Calculated properties

When K3GdI6 [C2] is calculated with r²SCAN+rVV10, the electrons per atom (filled shells, K 3p) is 6.0, the band centre from the valence band top (filled shells, K 3p) is -12.46 eV, the electrons per atom (filled shells, Gd 5d) is 1.8, the electrons per atom (filled shells, Gd 4f) is 7.1, the band centre from the valence band top (filled shells, Gd 4f) is -4.33 eV and the electrons per atom (filled shells, I 5p) is 5.5.

We ran r²SCAN on tetragonal ZrNb2Al2 [P4/mbm, no. 127] and found that its electrons per atom (filled shells, Zr 4d) is 2.9, its band centre from the Fermi level (filled shells, Zr 4d) is -1.41 eV, its electrons per atom (filled shells, Nb 4d) is 4.4, its band centre from the Fermi level (filled shells, Nb 4d) is -1.51 eV, its electrons per atom (filled shells, Al 3p) is 2.2 and its band centre from the Fermi level (filled shells, Al 3p) is -2.29 eV.

We ran r²SCAN on tetragonal Th2N2Po [I4/mmm, no. 139] and found that its electrons per atom (filled shells, Th 6d) is 1.8, its band centre from the valence band top (filled shells, Th 6d) is -2.97 eV, its electrons per atom (filled shells, Th 5f) is 0.6, its band centre from the valence band top (filled shells, Th 5f) is -1.93 eV, its electrons per atom (filled shells, N 2p) is 3.8 and its band centre from the valence band top (filled shells, N 2p) is -2.52 eV.

When rhombohedral Mg2MoNi9 [R3m, no. 160] is calculated with r²SCAN, the electrons per atom (filled shells, Mo 4d) is 5.4, the band centre from the Fermi level (filled shells, Mo 4d) is -3.33 eV, the electrons per atom (filled shells, Ni 3d) is 8.9 and the band centre from the Fermi level (filled shells, Ni 3d) is -1.95 eV.